r2SCAN run on ZnMoN₂ (space group No. 160) finished: magnetic moment per formula unit = 0.00 μB
r2SCAN run on GaTiW₃Si₈N₁₆ (space group No. 187) finished: total magnetic moment per formula unit = 0.00 μB
PBEsol+SOC run on ErScO₂ (space group No. 166) (remark: another spin order may be lower) finished: net magnetic moment = 2.58 μB/formula unit
r2SCAN run on schafarzikite-type MnSb₂O₄ finished: net moment per formula unit = 0.00 μB
r2SCAN run on D03 Ta₃W finished: magnetic moment = 0.00 μB/formula unit
r2SCAN run on HgMn₆VO₁₂ (space group No. 2) (remark: another spin order may be lower) finished: magnetic moment = 25.0 μB per formula unit
r2SCAN run on U₂N₂Te (space group No. 139) finished: magnetic moment = 4.0 μB/formula unit
r2SCAN run on TiMoSi (space group No. 189) finished: magnetic moment per formula unit = 0.00 μB
PBE run on Ba₅Bi₃ (space group No. 193) finished: total magnetic moment = 0.95 μB/formula unit
PBE run on NbWSi (space group No. 62) finished: magnetic moment = 0.00 μB/formula unit
r2SCAN run on Pt3Sb (space group Pm-3m) finished: total spin moment = 0.00 μB per formula unit
r2SCAN run on BeZr₂N₃F (space group No. 4) finished: magnetic moment = 0.00 μB/formula unit